Simulation summary

compound  symmetry  case  method  remark  result
AgPd2Zn  P4/mmm  initially P4/mmm  DFT-LDA  -  volume 14.2 Å3/atom
KTbCr2O8  P2_12_12_1  -  r2SCAN meta-GGA  4f levels left out  ΔE_hull 0.0 meV atom⁻¹; density ρ 4.04 g/cm³
ScSb5Se3Te6  P1  neutral Sc antisite on the Sb site (ScSb) (site 2 of 5), 30-atom host supercell, chemical potentials taken from the elemental phases  rVV10  -  formation energy -2.94 eV
Zr4C2BiSb  P-6m2  -  r2SCAN meta-GGA  -  average Zr Bader charge 1.63 e; average C Bader charge -2.23 e; average Bi Bader charge -0.95 e; average Sb Bader charge -1.11 e
LaNi4Ir  Cmmm  -  r2SCAN meta-GGA  -  volume-normalised absorption cross-section of a small spherical particle in water over 400–700 nm 14 μm²/μm³; volume-normalised absorption cross-section of a small spherical particle in water over 700–1350 nm 3.8 μm²/μm³
FrK4Br5  Immm  -  DFT (PBEsol)  -  volume 38.3 Å3/atom
NiB8  C2/m  -  r2SCAN meta-GGA  -  net spin moment 0.00 Bohr magnetons per atom
NaCeSn2Br8  P2/m  -  r²SCAN+U  -  magnetic moment on the cerium atom 1.01 μ_B
La5BiS4  I4/mmm  -  r²SCAN+rVV10  -  elastic stiffness C11 125 GPa; elastic stiffness C12 78.2 GPa; elastic stiffness C13 20.5 GPa; elastic stiffness C33 187 GPa; elastic stiffness C44 23.4 GPa; elastic stiffness C66 82.9 GPa
Co2Cu5  I4/mmm  (101) surface, 10.0 Å film  r2SCAN meta-GGA  -  density of states within about 0.2 eV of the Fermi energy 0.457 states/eV per atom; DOS spin polarization near EF -33.65 %; maximum site-projected spin moment 2.090 μ_B
Ni12SiSb3  P4/mmm  -  r2SCAN meta-GGA  -  ε2^inter(0.5 eV) 32; ε2^inter(0.75 eV) 24; ε2^inter(1 eV) 45; ε2^inter(1.25 eV) 49; ε2^inter(1.5 eV) 45; ε2^inter(2 eV) 21
CaCdZn3Se5  Imm2  -  optPBE-vdW  -  electron effective mass 0.12 m₀
ordered Sn0.75Si0.25O2  Cmmm  -  DFT (PBEsol)  -  K0 212 GPa
tetragonal SrTiO3  -  Ag hopping between interstitial positions, q=+1  RPA+ on r²SCAN's orbitals  this method missed its lab check  migration energy barrier for 3D percolation 1.34 eV
La3CuZn2  Cmmm  -  r2SCAN meta-GGA  -  3d orbital population per Zn atom (occupied states) 9.9; centre of gravity of the occupied Zn 3d states with respect to the Fermi energy -7.19 eV
ordered BiSe0.5S1.5  Cmc2_1  -  vdW-DF-cx  -  interlayer sliding barrier 3.46 meV/Å²
CS2  P6_3/mmc  -  HSE06 hybrid DFT  -  density of states within about 0.2 eV of the Fermi energy 0.396 states/eV per atom
SrAl2O4  P2_1  temperature: 300, mass of: Sr, mass: 40.1  Boltzmann equation in r²SCAN, with Sr's mass set to 40.1  -  directionally averaged κL at 300 K from the r2SCAN phonon BTE with one element's mass altered 3.08 W/(m K); maximum directional κL at 300 K from the r2SCAN phonon Boltzmann transport equation with one element's mass modified 3.34 W/(m K); lattice thermal conductivity along the least conductive direction at 300 K (BTE, r2SCAN, one element's atomic mass modified) 2.84 W/(m K); lattice thermal conductivity anisotropy κ_max/κ_min at 300 K with one element's mass changed (BTE, r2SCAN) 1.17; orientationally averaged lattice thermal conductivity κl at 300 K with monoisotopic elements and mass substitution on one species (Peierls–Boltzmann equation, r2SCAN) 3.08 W/(m K); mean relative phonon linewidth at 300 K (BTE, r2SCAN, one element's mass changed) 2.29 %
ordered Cs0.5Na0.5MgP  P4mm  -  HSE06 hybrid DFT  -  computed direct band gap 1.863 eV
Mg2Al2Te2S3  P-3m1  -  r²SCAN+rVV10  -  root mean square atomic displacement (Mg, ∥ c, 298 K) 0.119 Å; √⟨u_⊥c²⟩ of Mg at 298 K 0.119 Å; root mean square atomic displacement (Al, ∥ c, 298 K) 0.105 Å; √⟨u_⊥c²⟩ of Al at 298 K 0.103 Å; root mean square atomic displacement (Te, ∥ c, 298 K) 0.110 Å; √⟨u_⊥c²⟩ of Te at 298 K 0.096 Å
MgCd3Te4  Amm2  electrons  r²SCAN + SOC  -  thermoelectric power at 900 K and a carrier density of 1e+18 cm⁻³ -373 uV/K; thermoelectric power at 900 K and a carrier density of 1e+19 cm⁻³ -189 uV/K; thermoelectric power at 900 K and a carrier density of 1e+20 cm⁻³ -70 uV/K
Ca2TiO4  Fddd  -  r2SCAN meta-GGA  -  ΔE_hull 47 meV atom⁻¹; atomization energy per atom 6.23 eV per atom; density ρ 3.18 g/cm³
Sr3Al2Si2  Immm  -  r2SCAN meta-GGA  -  density of states at the Fermi level 0.27 per eV per atom
ThPd2Ge2  I4/mmm  -  r2SCAN meta-GGA  -  average imaginary part of the interband relative permittivity (800–2500 nm) 20
Ta4SiC2  Cmcm  -  r2SCAN meta-GGA  -  G 127 GPa; elastic modulus 328 GPa
BiScSe3  R3m  -  r²SCAN and r²SCAN+rVV10  signs depend on the cell's orientation  electrooptic constant r33 17.0 pm/V; electrooptic constant r22 -7.75 pm/V; electrooptic constant r51 -5.09 pm/V; electrooptic constant r13 0.00 pm/V
MnCoNiGa  F-43m  -  r2SCAN meta-GGA  -  ħω_p (intraband, unscreened) 5.67 eV; first (lowest) plasmon energy 15.69 eV; solar energy absorption of an opaque layer 47 %; luminous transmittance T_lum for a 10 nm thin film 21 %; average imaginary part of the interband relative permittivity (800–2500 nm) 7.1
Cs3IO5  Cmcm  electron carriers  HSE06 + SOC  -  maximum PF/τ at 300 K 3.0 ×10¹⁰ W/(m K² s); maximum PF/τ at 600 K 7.7 ×10¹⁰ W/(m K² s); maximum PF/τ at 900 K 13 ×10¹⁰ W/(m K² s)
α-quartz SiO2  P3_221  vacancy-vacancy pair (VO–VO)  r2SCAN meta-GGA  -  metastable transition level ε(+1/0) measured from the VBM 1.33 eV
KUPuCl6  P-31c  -  r²SCAN+U  -  average K Bader charge 0.89 e; average U Bader charge 2.10 e; average Pu Bader charge 1.63 e; average Cl Bader charge -0.77 e
MoIr3/ZnO(000-1) metal-semiconductor junction  -  -  r2SCAN meta-GGA  -  γ_int 2.32 J/m2
Hf3O  R-3c  -  DFT (PBEsol)  -  G 83 GPa; elastic modulus 212 GPa